First-principles data

* Nb5W5Mo2 (C2/m): DFT-r2SCAN states at the Fermi level per eV per atom of its element (Nb 4d) 0.45, states at the Fermi level per eV per atom of its element (W 5d) 0.34, states at the Fermi level per eV per atom of its element (Mo 4d) 0.36
* SrLa4Te5 (C2/m): r2SCAN+rVV10 states at the Fermi level per eV per atom of its element (Sr 4d) 0.29, states at the Fermi level per eV per atom of its element (La 5d) 0.93, states at the Fermi level per eV per atom of its element (La 4f) 0.21, states at the Fermi level per eV per atom of its element (Te 5s) 0.003, states at the Fermi level per eV per atom of its element (Te 5p) 0.060
* monoclinic Ba$_{6}$P$_{2}$SBr$_{2}$ (#12): r2SCAN+rVV10 states at the Fermi level per eV per atom of its element (Ba 5d) 0.64, states at the Fermi level per eV per atom of its element (P 3p) 0.036, states at the Fermi level per eV per atom of its element (S 3p) 0.020, states at the Fermi level per eV per atom of its element (Br 4p) 0.015
* La2TaS6 (P21/c): DFT-r2SCAN states at the Fermi level per eV per atom of its element (La 5d) 0.054, states at the Fermi level per eV per atom of its element (La 4f) 0.042, states at the Fermi level per eV per atom of its element (Ta 5d) 0.079, states at the Fermi level per eV per atom of its element (S 3p) 0.65
* orthorhombic TaRhCu (#40): DFT-r2SCAN states at the Fermi level per eV per atom of its element (Ta 5d) 0.64, states at the Fermi level per eV per atom of its element (Rh 4d) 0.31, states at the Fermi level per eV per atom of its element (Cu 3d) 0.071
* tetragonal Zr$_{2}$ZnGa$_{9}$ (#123): DFT-r2SCAN states at the Fermi level per eV per atom of its element (Zr 4d) 0.83, states at the Fermi level per eV per atom of its element (Zn 3d) 0.017, states at the Fermi level per eV per atom of its element (Ga 4s) 0.14, states at the Fermi level per eV per atom of its element (Ga 4p) 0.26
* orthorhombic Mg$_{6}$IrIn$_{2}$ (#71): DFT-r2SCAN states at the Fermi level per eV per atom of its element (Ir 5d) 0.45, states at the Fermi level per eV per atom of its element (In 5s) 0.035, states at the Fermi level per eV per atom of its element (In 5p) 0.76
* tetragonal BaRhPdAs$_{2}$ (#119): DFT-r2SCAN states at the Fermi level per eV per atom of its element (Ba 5d) 0.61, states at the Fermi level per eV per atom of its element (Rh 4d) 1.13, states at the Fermi level per eV per atom of its element (Pd 4d) 0.52, states at the Fermi level per eV per atom of its element (As 4s) 0.033, states at the Fermi level per eV per atom of its element (As 4p) 0.61